First-principles data

C17H13NO2 (P21)
functional: r2SCAN+rVV10
volume of the conventional unit cell (66 atoms): 578.8 Å³

HfSi2N4 (Imma)
functional: GGA-PBEsol
volume of the unit cell: 279.0 Å³
number of formula units Z: 4
volume per atom: 9.964 Å³

BaPd2InGe (P4/nmm)
functional: r2SCAN+D3(BJ)-ATM
volume of the conventional unit cell: 223.6 Å³
number of atoms in the cell: 10
volume per atom: 22.36 Å³

Hf6Ga2N (Fm-3m)
functional: r²SCAN
unit cell volume: 654.6 Å³
number of atoms in the cell: 36
volume per atom: 18.18 Å³

tetragonal MgBeSi2N4 (I-4)
functional: r2SCAN+rVV10
unit cell volume: 150.6 Å³
number of formula units Z: 2
volume per atom: 9.410 Å³

orthorhombic Cd3Se2Te (Immm)
functional: WC
unit cell volume (12 atoms): 291.2 Å³
volume per atom: 24.27 Å³

monoclinic Cs4Si2AsP3 (Cm)
functional: HSE
volume of the unit cell: 686.6 Å³
number of formula units Z: 2

rhombohedral Ni3Fe (R-3m)
functional: EAM (force field)
cell volume V (hexagonal axes): 132.6 Å³
number of atoms in the cell: 12

SrGeSn2O6 (Imm2)
functional: MACE-MPA-0 (machine-learned potential)
cell volume V (Z = 2): 279.2 Å³
volume per atom: 13.96 Å³

Li2SrSiO4 (P3121)
functional: HSE
cell volume (Z = 3): 271.0 Å³

L12 CrPd3
functional: GGA-PBEsol
remark: not the ground state
conventional cell volume: 56.36 Å³
number of formula units Z: 1

monoclinic CsRb5Cl2Br4 (C2/m)
functional: r²SCAN
unit cell volume: 979.9 Å³
number of formula units Z: 2
volume per atom: 40.83 Å³

monoclinic Fe2CrMoO8 (C2/m)
functional: PBE+U
unit-cell volume (Z = 4): 659.5 Å³
volume per atom: 13.74 Å³

tetragonal CdBeTe2 (P4_12_12)
functional: r2SCAN+rVV10
cell volume: 464.2 Å³
number of formula units Z: 4

orthorhombic ordered In0.25Ga0.25Al0.5P0.75As0.25 (Pmm2)
functional: GGA-PBE
unit cell volume (8 atoms): 182.4 Å³

trigonal Gd2HfN3 (P-3m1)
functional: r²SCAN
cell volume V (Z = 1): 83.04 Å³

orthorhombic ZrAgInSn (Pmmm)
functional: PET-OMAD-S (machine-learned potential)
volume of the conventional unit cell (Z = 1): 81.31 Å³
volume per atom: 20.33 Å³

trigonal SnCSi (P-3m1)
functional: GGA-PBEsol
conventional cell volume: 103.4 Å³
number of formula units Z: 2
volume per atom: 17.24 Å³

ThSi2-type USi2
functional: TM
unit cell volume: 205.3 Å³
number of atoms in the cell: 12

Ni4Cu2Ag2In3Sn (Imm2)
functional: r²SCAN
volume of the conventional unit cell (24 atoms): 415.5 Å³

AgAlO2 (R-3m)
functional: GGA-PBE
unit cell volume (hexagonal axes, 12 atoms): 129.9 Å³

orthorhombic RhNiPt2Al4 (Imm2)
functional: GGA-PBEsol
volume of the unit cell: 429.4 Å³
number of formula units Z: 4

monoclinic Ni3CuP8 (C2/m)
functional: r²SCAN
volume of the unit cell (24 atoms): 338.2 Å³
volume per atom: 14.09 Å³

trigonal InGaAs2 (P3m1)
functional: GGA-PBEsol
cell volume V: 101.8 Å³
number of formula units Z: 1